tetragonal PbZnTe2 (P-4m2, tetragonal) | PET-MAD-S 1.6 (machine-learned potential) | cell volume (4 atoms): 148.3 Å³
Fe6GaIn (P4/mmm) | SevenNet-0 (machine-learned potential) | cell volume: 104.9 Å³ | number of atoms in the cell: 8 | volume per atom: 13.12 Å³
trigonal SrAlSiH (P3m1, trigonal) | r2SCAN | cell volume (Z = 1): 76.53 Å³
cubic BaPbGe2O6 (Fm-3m, cubic) | HSE06 | cell volume: 462.8 Å³ | number of atoms in the cell: 40
trigonal Bi4MgTe7 (P-3m1, trigonal) | r2SCAN+rVV10 | cell volume (Z = 1): 403.0 Å³
monoclinic TaPt2SeS4Te (Cm, monoclinic) | r2SCAN+D3(BJ) | cell volume: 375.4 Å³ | number of formula units Z: 2
tetragonal Hf2SnSiO8 (I-4m2, tetragonal) | r2SCAN | cell volume: 286.6 Å³ | number of formula units Z: 2
tetragonal Ir3Pd5 (P4/mmm, tetragonal) | PET-MAD-S 1.6 (machine-learned potential) | cell volume (8 atoms): 116.4 Å³
orthorhombic Ge2Si5C (Pmm2, orthorhombic) | PET-OMat-S (machine-learned potential) | cell volume: 146.3 Å³ | number of atoms in the cell: 8 | volume per atom: 18.29 Å³
rhombohedral Hg3Ta4O12 (R3m, rhombohedral) | r2SCAN | cell volume (hexagonal axes): 880.1 Å³ | number of atoms in the cell: 57 | volume per atom: 15.44 Å³
tetragonal CoIr2NiSi2 (I-4, tetragonal) | PBEsol | cell volume (24 atoms): 321.8 Å³
In4Al3As2Sb5 (R3m) | HSE06 | cell volume (hexagonal axes, 42 atoms): 1286 Å³ | volume per atom: 30.63 Å³